Within GGA-PBEsol, AuCuZn2 (Pmmn) (biaxially strained by -1.6% in the (001) plane) (remark: without LO-TO splitting) is found to have a highest phonon wavenumber at q = 0 (without LO–TO splitting) of 216 cm^-1.
CaAuPdGe2 (I-4m2) was studied in GGA-PBEsol (remark: without LO-TO splitting), where its highest phonon wavenumber at q = 0 (without LO–TO splitting) equals 244 cm^-1.